First-principles data

Compound	Symmetry	System	Theory	Remark	Result	measured
Fe7GaAl4	P-3m1	-	r2SCAN	-	net magnetic moment 1.39 μB/atom	-
Pt6 Ta1 Y1	#123	-	r2SCAN	-	permittivity at 633 nm (ε1) 23; permittivity at 633 nm (ε2) 29	-
Ge4 La3 Pd2	#12	+1% uniaxial strain along [010]	PBEsol	-	volume 22.5 Å³/atom	-
Cl8 Ge2 Mg1 Sn1	#2	-	r²SCAN+rVV10	-	nearest neighbours (Ge–Cl) 2.36 Å; nearest neighbours (Mg–Cl) 2.46 Å; nearest neighbours (Sn–Cl) 2.80 Å	-
Au5 Ca1 Ge2	#71	-	r²SCAN+SOC	doubtful: it includes the strain energy of another functional's geometry	formation energy -0.28 eV/atom	-
CaScO(AsO4)	C2/c	-	r2SCAN	-	electron density of states mass 0.52 m_e; effective density of conduction states at 300 K 9.4e+18 per cm³; distance to the next conduction band 1.18 eV; hole mass 1.5 m_e; hole density of states mass 5.4 m_e; effective density of valence states at 300 K 3.1e+20 per cm³	-
Au2 Bi2 Cd1 Cs2	#12	-	r²SCANh	-	calculated least direct gap 2.25 eV; calculated band gap with spin-orbit coupling 1.66 eV; density 6.09 g/cm³; energy above competing phases 33 meV/atom	-
NH4V(NH3)O(PO4)	P21	-	r²SCAN+U+rVV10	-	rms displacement at 298 K (V, a) 0.101 Å; rms displacement at 298 K (V, b) 0.090 Å; rms displacement at 298 K (V, c) 0.099 Å; rms displacement at 298 K (P, a) 0.092 Å; rms displacement at 298 K (P, b) 0.085 Å; rms displacement at 298 K (P, c) 0.094 Å	-
Ba1 O4 Te1	#14	-	r²SCAN shifted to the HSE06 gap	-	refractive index at 589 nm (at 20° from a) 1.80; refractive index at 589 nm (along b) 1.81; refractive index at 589 nm (at 41° from c) 1.83	-
Cu4O(AsO4)2	P-1	-	r²SCAN+U	-	nearest neighbours (As–O) 1.67 Å; nearest neighbours (Cu–O) 1.91 Å	-
NaSb	P21/c	on the r2SCAN+rVV10 structure	PBE0	-	calculated band gap 1.50 eV	band gap = 0.82 eV
Cu1 Ga5 O8	#216	-	r2SCAN	-	bulk modulus 188 GPa	-